Simulation summary

r2SCAN0 predicts that LiCl (lithium chloride) (space group P63/mmc) has a cell volume V of 131.9 Å³, a number of formula units Z of 4 and a volume per atom of 16.49 Å³.
r2SCAN predicts that the Pt-Cu-Al compound PtCu3Al (space group Imm2) has a cell volume V of 127.4 Å³, a number of atoms in the cell of 10 and a volume per atom of 12.74 Å³.
r2SCAN+D3(BJ) predicts that Zr2SiGe (space group Pmn21) has a cell volume V of 143.5 Å³ and a number of atoms in the cell of 8.
r2SCAN+rVV10 predicts that In3AsTe2Br2 (space group P3m1) has a cell volume V (Z = 2) of 551.5 Å³.